Ti3Au2In (space group P4/mmm)
functional: r²SCAN
average DOS within approximately ±0.2 eV of the Fermi level: 0.702 states/eV per atom
near-EF spin polarization: 15.43 %

YNiRh2Si2 (space group Imma)
functional: r²SCAN
volume-normalised absorption cross-section of a small spherical particle in water over 400–700 nm: 16 μm²/μm³
volume-normalised absorption cross-section of a small spherical particle in water over 700–1350 nm: 5.1 μm²/μm³

alpha-Co2P2O7, double counting: following, bands: pbesol, kelvin: 600
functional: PBEsol+DMFT at 600 K, paramagnetic
PM-phase electronic gap within DMFT: 5.22 eV
max. long-lived local moment mz (DMFT, PM phase): 2.89 μB
largest DMFT instantaneous local moment m_inst along the spin quantisation axis: 2.91 μB

amorphous Se53As27Sb20
functional: r²SCAN+rVV10
remark: a learned potential made the glass
density: 4.854 g/cm³
Young's modulus E: 17.2 GPa
mean coordination number ⟨r⟩: 2.51
avg. bond length: 2.540 Å
energy of formation: -0.0905 eV atom⁻¹

trigonal In2GaAs2Sb (space group P-3m1), +1.12% shear strain between [0001] and [1-100]
functional: PBEsol+D3
theoretical VBM–CBM gap: 0.0 eV

PbBrI (space group P21/m), -1% biaxial strain in the (100) plane
functional: DSH
theoretical VBM–CBM gap: 3.8 eV

monoclinic ordered SrSe0.25S0.75 (space group C2/m), N_S, site 4i at 0.25 0 0.75
functional: r²SCAN+rVV10 with HSE06 band edges
remark: further charges may be stable
PL FWHM (300 K, electron capture, initial charge 0): 0.45 eV

amorphous Hf18.18N18.18O45.45Si18.18, C_O, mean over sites
functional: HSE06
remark: this method missed its lab check in oxides; a learned potential made the glass
vertical charge transition level above the VBM, charge -2 to -1: 1.53 eV
vertical charge transition level below the CBM, charge -2 to -1: 2.86 eV

orthorhombic TaNiZn (space group Pmma)
functional: r²SCAN
bulk resistivity times mean free path along the axis where the product is largest: 43.9 ×10⁻¹⁶ Ω m²

stannite Cu2MgSnS4, Vac_Sn, in the growth that favours it most
functional: r²SCAN with HSE06 band edges
ΔEf(q = +2) with the Fermi energy at the VBM: 3.04 eV
ΔEf(q = 0) with the Fermi energy at the VBM: 4.19 eV
ΔEf(q = -1) with the Fermi energy at the VBM: 4.32 eV
ΔEf(q = -2) with the Fermi energy at the VBM: 5.67 eV
ΔEf(q = -3) with the Fermi energy at the VBM: 7.54 eV

P4/nmm SmSF(001) on P-4m2 AlInAs2(001) [zincblende (100)]
functional: r²SCAN+rVV10
ideal work of separation (W_sep): 0.300 J/m^2
closest atomic contact across the interface: 2.94 Å
interface dipole Δ: 0.343 eV

cubic BaTcO3 (space group Pm-3m), j: 0.42, double counting: following, bands: r2scan, kelvin: 600
functional: r²SCAN+DMFT at 600 K with J = 0.42 eV, paramagnetic
Eg (DMFT, paramagnetic): 0.0 eV
largest DMFT instantaneous local moment m_inst along the spin quantisation axis: 2.16 μB